First-principles data

* Ag2CuAsO4 (space group I-4): MACE-MPA-0 (machine-learned potential) (remark: without LO-TO splitting) highest-frequency Γ mode without LO–TO splitting 664 cm-1
* RbCuCoO2 (space group R3m): r²SCAN+U density 5.62 g/cm³, decomposition energy ΔEd (compound minus competing phases) 248 meV atom⁻¹, DOS(EF) 0.05 per eV per atom